First-principles data

- CuLaBaS3 (Cmcm): r2SCAN+rVV10 second-order elastic constant C44 4.3 GPa, second-order elastic constant C55 34.0 GPa, second-order elastic constant C66 40.5 GPa
- BaLa2IrO8 (P2/m): r2SCAN meta-GGA second-order elastic constant C44 48.0 GPa, second-order elastic constant C55 65.0 GPa, second-order elastic constant C66 39.9 GPa, second-order elastic constant C15 -4.6 GPa, second-order elastic constant C25 -10.2 GPa, second-order elastic constant C35 -0.3 GPa
- CuSeO3 (Pbca): r2SCAN meta-GGA second-order elastic constant C44 11.3 GPa, second-order elastic constant C55 17.2 GPa, second-order elastic constant C66 61.7 GPa
- CdSrCs2Sb2 (Pmc21): r2SCAN+rVV10 second-order elastic constant C44 11.0 GPa, second-order elastic constant C55 21.4 GPa, second-order elastic constant C66 18.5 GPa